DFT results

* Cs₂TcCl₆ in Fm3̄m, no. 225: DFT-r2SCAN maximum magnetic moment on an individual atom 2.08 μB, magnetisation μ0M 0.00 T, energy change from FM to the most stable non-FM ordering -4 meV per magnetic atom